Computed values

monoclinic CrF<sub>2</sub> (chromium(II) fluoride) (P2<sub>1</sub>/c) by GGA-PBEsol -> cell volume 77.58 Å³, number of atoms in the cell 6, volume per atom 12.93 Å³
triclinic CsCuCl<sub>6</sub> (P-1) by r²SCAN+rVV10 -> volume of the conventional unit cell 228.8 Å³, number of atoms in the cell 8
KAlSe2 (I4/mcm) by DFT-LDA -> unit cell volume (Z = 4) 382.8 Å³
monoclinic Sn<sub>6</sub>S<sub>2</sub>SeTe<sub>3</sub> (C2/m) by r²SCAN -> unit-cell volume (24 atoms) 686.7 Å³
monoclinic KNbOI<sub>4</sub> (C2) by HSE -> volume of the unit cell (Z = 2) 526.3 Å³, volume per atom 37.59 Å³
tetragonal Ti<sub>2</sub>Pd<sub>2</sub>Ni<sub>2</sub>InAl (P-4m2) by HSE -> unit cell volume 116.0 Å³, number of formula units Z 1
orthorhombic MgYScPt<sub>2</sub> (F222) by HSE -> volume of the unit cell (Z = 4) 416.4 Å³, volume per atom 20.82 Å³
cubic CrIr<sub>3</sub> (Pm-3m) by PET-OMat-S (machine-learned potential) -> volume of the conventional unit cell 55.65 Å³, number of formula units Z 1, volume per atom 13.91 Å³